Simulation summary

## HfZn2Ge2 (space group Cmcm)
r²SCAN results
volume of the conventional unit cell (Z = 4): 326.2 Å³
volume per atom: 16.31 Å³